Simulation summary

[r²SCAN] NbTa3Hf (Cmcm): hull distance = 78 meV per atom, cohesive energy = 7.26 eV atom⁻¹, DOS(E_F) = 1.31 per eV per atom, band-structure Sommerfeld coefficient γ_band = 15.45 mJ/(mol K²), mass density = 14.42 g/cm3, formation energy with SOC = 0.069 eV atom⁻¹
[r²SCAN+rVV10] Pd4Sr3Sb4 (Immm): hull distance = 0.0 meV per atom, cohesive energy = 4.09 eV atom⁻¹, DOS(E_F) = 0.41 per eV per atom, band-structure Sommerfeld coefficient γ_band = 10.6 mJ/(mol K²), mass density = 7.05 g/cm3, formation energy with SOC = -0.918 eV atom⁻¹
[r²SCAN] NpAl4 (Imma): hull distance = 0.0 meV per atom, cohesive energy = 4.06 eV atom⁻¹, DOS(E_F) = 0.28 per eV per atom, band-structure Sommerfeld coefficient γ_band = 3.35 mJ/(mol K²), mass density = 6.03 g/cm3; vs observed: density 6.037 g/cm³ (X-ray density)
[r²SCAN] PaSc3Li4S8 (R-3m): hull distance = 37 meV per atom, cohesive energy = 4.94 eV atom⁻¹, DOS(E_F) = 0.39 per eV per atom, band-structure Sommerfeld coefficient γ_band = 14.6 mJ/(mol K²), mass density = 3.61 g/cm3, formation energy with SOC = -1.919 eV atom⁻¹
[r²SCAN] Sn4ZnRh (I4/mcm): hull distance = 126 meV per atom, cohesive energy = 3.42 eV atom⁻¹, DOS(E_F) = 0.52 per eV per atom, band-structure Sommerfeld coefficient γ_band = 7.32 mJ/(mol K²), mass density = 8.26 g/cm3, formation energy with SOC = -0.091 eV atom⁻¹
[r²SCAN+rVV10] CrCuCsTe2Se (P2_1/m): hull distance = 36 meV per atom, cohesive energy = 3.41 eV atom⁻¹, DOS(E_F) = 0.26 per eV per atom, band-structure Sommerfeld coefficient γ_band = 3.72 mJ/(mol K²), mass density = 5.60 g/cm3, formation energy with SOC = -0.682 eV atom⁻¹
[r²SCAN] In2PtSr2 (C2/m): hull distance = 35 meV per atom, cohesive energy = 3.54 eV atom⁻¹, DOS(E_F) = 0.55 per eV per atom, band-structure Sommerfeld coefficient γ_band = 6.45 mJ/(mol K²), mass density = 6.78 g/cm3, formation energy with SOC = -0.712 eV atom⁻¹
[r²SCAN] La3BC3 (Cmcm): hull distance = 37 meV per atom, cohesive energy = 6.19 eV atom⁻¹, DOS(E_F) = 0.04 per eV per atom, band-structure Sommerfeld coefficient γ_band = 0.70 mJ/(mol K²), mass density = 5.96 g/cm3
[r²SCAN] InMg2Sc (P4/mmm): hull distance = 0.0 meV per atom, cohesive energy = 2.76 eV atom⁻¹, DOS(E_F) = 0.52 per eV per atom, band-structure Sommerfeld coefficient γ_band = 4.92 mJ/(mol K²), mass density = 3.94 g/cm3
[r²SCAN] Gd9Bi5O5 (P4/n): hull distance = 0.0 meV per atom, cohesive energy = 5.49 eV atom⁻¹, DOS(E_F) = 0.29 per eV per atom, band-structure Sommerfeld coefficient γ_band = 13.1 mJ/(mol K²), mass density = 9.16 g/cm3, formation energy with SOC = -2.220 eV atom⁻¹
[r²SCAN] Zr2ZnN (Cmcm): hull distance = 27 meV per atom, cohesive energy = 5.56 eV atom⁻¹, DOS(E_F) = 0.48 per eV per atom, band-structure Sommerfeld coefficient γ_band = 4.52 mJ/(mol K²), mass density = 6.97 g/cm3
[r²SCAN] Sn4Pd6Ca (P-6m2): hull distance = 6 meV per atom, cohesive energy = 4.22 eV atom⁻¹, DOS(E_F) = 0.30 per eV per atom, band-structure Sommerfeld coefficient γ_band = 7.8 mJ/(mol K²), mass density = 9.05 g/cm3, formation energy with SOC = -0.608 eV atom⁻¹